DFT results

Ca3Ni2Ga3 (Cmcm)
functional: DFT (r2SCAN)
cell volume: 660.8 Å³
number of atoms in the cell: 32
volume per atom: 20.65 Å³

TaSiAs (P3112)
functional: DFT-PBEsol
cell volume: 137.7 Å³
number of atoms in the cell: 9
volume per atom: 15.31 Å³

RbPt2IrSe6 (C2/m, No. 12)
functional: r2SCAN+rVV10
cell volume: 973.6 Å³
number of atoms in the cell: 40

Zn2SnPbSb4 (I-4, No. 82)
functional: DFT-PBEsol
cell volume: 507.0 Å³
number of formula units Z: 2
volume per atom: 31.69 Å³

Na3SbS4 (sodium thioantimonate) (I-42m, No. 121)
functional: DFT-PBE
cell volume (16 atoms): 472.5 Å³
volume per atom: 29.53 Å³

RbNa2P (R3m, No. 160)
functional: hybrid DFT (HSE06)
cell volume (hexagonal axes): 390.9 Å³
number of atoms in the cell: 12
volume per atom: 32.57 Å³

Co6Ge2Si (P-62m, No. 189)
functional: r2SCAN+rVV10
cell volume (Z = 1): 100.9 Å³
volume per atom: 11.22 Å³

Sc2SnS4 (C2/m, No. 12)
functional: hybrid DFT (HSE06)
cell volume (Z = 2): 329.8 Å³

K3BrI2 (P-3m1, No. 164)
functional: PBEsol+D3(BJ)
cell volume (Z = 1): 223.9 Å³

Zr7Ta2N9 (Fm-3m)
functional: DFT (r2SCAN)
cell volume (216 atoms): 2525 Å³
volume per atom: 11.69 Å³

PtNiGe2 (Pmc2_1, No. 26)
functional: DFT-PBE
cell volume (Z = 2): 122.3 Å³

Cd3TeO6 (P21/c)
functional: r2SCAN+rVV10
cell volume (Z = 2): 248.2 Å³

α-V2O5 (Pmmn)
functional: MACE-MPA-0 (machine-learned potential)
remark: doubtful: it relaxed to a cell whose proportions differ from the given one's by over 8%
cell volume (Z = 2): 200.8 Å³

YIr3Si2 (P6/mmm, No. 191)
functional: DFT (r2SCAN)
cell volume: 96.66 Å³
number of formula units Z: 1
volume per atom: 16.11 Å³

CsAu2Bi (I41/amd)
functional: r2SCAN+rVV10
cell volume: 615.4 Å³
number of atoms in the cell: 16
volume per atom: 38.46 Å³

CdZnSeTe (Pmm2)
functional: Stillinger-Weber (force field)
cell volume: 112.0 Å³
number of formula units Z: 1
volume per atom: 28.01 Å³